Formula  Method  Remark  Pressure [GPa]
SiNH glass (atomic ratio Si:N:H = 78:6:16, 2.285 g/cc)  r2SCAN+rVV10  a learned potential made the glass  2.1